Calculated properties

Crystal  Space group  System  Functional  Remark  Result
Ag<sub>2</sub>SiO<sub>3</sub>  No. 19  Al at the Si position  r2SCAN with HSE06 band edges  further charges may be stable  E<sub>ZPL</sub> (electron capture, initial charge 0) 1.22 eV; relaxation energy E<sub>rel</sub> (electron capture, initial charge 0) 0.54 eV; ⟨ħω⟩ (e⁻ capture, initial q = 0) 60 meV; lower-bound Huang-Rhys factor for capture of an electron by the defect with charge 0 9.1; classical activation energy for non-radiative electron capture by a centre of charge 0 0.21 eV; photoluminescence peak energy for radiative recombination of a conduction-band electron with the defect in charge state 0 0.68 eV
AlTe  No. 12  2D form, 2-layer slab  PET-OMat-S+D3(BJ) (machine-learned potential)  -  energy of cleavage 0.3 J/m²